First-principles data

Formula & Symmetry & Theory & Result \\
\hline
Rb3BAsP & Cc, no. 9 & r²SCAN+rVV10 & band centre from the valence band top (filled shells, As 4p) -1.32 eV; electrons per atom (filled shells, P 3p) 4.2; band centre from the valence band top (filled shells, P 3p) -1.59 eV \\
Cs2TlCrBr6 & Fm-3m & r²SCAN+U+rVV10 & band centre from the valence band top (filled shells, Cr 3d) -2.20 eV; electrons per atom (filled shells, Br 4p) 5.5; band centre from the valence band top (filled shells, Br 4p) -1.70 eV \\
CuGdCaS3 & Cmcm, no. 63 & DFT (r2SCAN) & band centre from the valence band top (filled shells, S 3p) -2.90 eV \\
CsTlSnBr6 & P312 & r²SCAN+rVV10 & band centre from the valence band top (filled shells, Sn 5s) -7.61 eV; electrons per atom (filled shells, Sn 5p) 1.9; electrons per atom (filled shells, Br 4p) 5.4; band centre from the valence band top (filled shells, Br 4p) -1.46 eV \\
Ge3As2P & C2/m & r²SCAN+rVV10 & band centre from the valence band top (filled shells, As 4p) -3.43 eV; electrons per atom (filled shells, P 3p) 3.5; band centre from the valence band top (filled shells, P 3p) -3.78 eV \\
PdFe2TlBr8 & Cm, no. 8 & r²SCAN+U+rVV10 & band centre from the valence band top (filled shells, Pd 4d) -2.72 eV; electrons per atom (filled shells, Br 4p) 5.4; band centre from the valence band top (filled shells, Br 4p) -2.51 eV \\
KUI2Br8 & P-1 & r²SCAN+rVV10 & band centre from the valence band top (filled shells, I 5p) -1.21 eV; electrons per atom (filled shells, Br 4p) 5.2; band centre from the valence band top (filled shells, Br 4p) -2.08 eV \\
Rb2KNpCl6 & P21/c & r²SCAN+U & band centre from the valence band top (filled shells, Np 5f) -0.27 eV; electrons per atom (filled shells, Cl 3p) 5.6; band centre from the valence band top (filled shells, Cl 3p) -3.08 eV \\
Tl3AgTe2 & P21/c & r²SCAN+rVV10 & band centre from the valence band top (filled shells, Te 5s) -10.67 eV; electrons per atom (filled shells, Te 5p) 4.4; band centre from the valence band top (filled shells, Te 5p) -2.00 eV \\
AgHoBaSe3 & Cmcm, no. 63 & r²SCAN+rVV10 & band centre from the valence band top (filled shells, Se 4p) -2.31 eV \\
Mo3VGaS8 & R3m, no. 160 & DFT (r2SCAN) & band centre from the valence band top (filled shells, Mo 4d) -3.32 eV; electrons per atom (filled shells, S 3p) 4.4; band centre from the valence band top (filled shells, S 3p) -3.95 eV \\
Np2HgCl6 & C2/m, no. 12 & r²SCAN+rVV10 & band centre from the valence band top (filled shells, Cl 3p) -3.66 eV \\
CsLiIn2Cl8 & R-3 & r²SCAN+rVV10 & band centre from the valence band top (filled shells, Cl 3p) -1.13 eV \\
NaAgGa2S4 & I-4 & DFT (r2SCAN) & band centre from the valence band top (filled shells, S 3p) -2.39 eV \\
SnTlRbS3 & Cmcm, no. 63 & r²SCAN+rVV10 & band centre from the valence band top (filled shells, Sn 5s) -8.29 eV; electrons per atom (filled shells, Sn 5p) 2.0; electrons per atom (filled shells, S 3p) 4.8; band centre from the valence band top (filled shells, S 3p) -1.87 eV \\
CdCu2SiSe2S2 & Fmm2, no. 42 & DFT (r2SCAN) & band centre from the valence band top (filled shells, Se 4p) -3.59 eV; electrons per atom (filled shells, S 3p) 4.9; band centre from the valence band top (filled shells, S 3p) -4.20 eV \\
CuDy2RbSe4 & Cmcm, no. 63 & r²SCAN+rVV10 & band centre from the valence band top (filled shells, Se 4p) -2.81 eV \\
CrInSe3 & P21/m, no. 11 & r²SCAN+rVV10 & band centre from the valence band top (filled shells, Se 4p) -2.71 eV \\
KCmTe4 & P4/nbm, no. 125 & r²SCAN+rVV10 & band centre from the valence band top (filled shells, Te 5s) -11.27 eV; electrons per atom (filled shells, Te 5p) 4.4; band centre from the valence band top (filled shells, Te 5p) -2.82 eV \\
InHgSBr & P3m1, no. 156 & r²SCAN+rVV10 & band centre from the valence band top (filled shells, S 3p) -2.58 eV; electrons per atom (filled shells, Br 4p) 5.6; band centre from the valence band top (filled shells, Br 4p) -2.05 eV \\
UHg2Cs2Br6 & C2/m, no. 12 & r²SCAN+rVV10 & band centre from the valence band top (filled shells, U 5f) -0.75 eV; electrons per atom (filled shells, Br 4p) 5.4; band centre from the valence band top (filled shells, Br 4p) -2.59 eV \\
CaRbSbS4 & P21/m, no. 11 & r²SCAN+rVV10 & band centre from the valence band top (filled shells, S 3p) -1.66 eV \\
Ga3CuAs2Te2 & P-4m2, no. 115 & r²SCAN+rVV10 & band centre from the valence band top (filled shells, Te 5p) -3.43 eV \\
CuLaRaS3 & Cmcm, no. 63 & r²SCAN+rVV10 & band centre from the valence band top (filled shells, S 3p) -2.38 eV \\